DFT results

formula; space group; theory; remark; result
Mn8Co; I4/mmm, No. 139; r²SCAN; "not the ground state; doubtful"; volume of the unit cell (18 atoms) 186.8 Å³
Mo2Si; I4/mcm; r2SCAN-L; -; volume of the unit cell (Z = 4) 174.4 Å³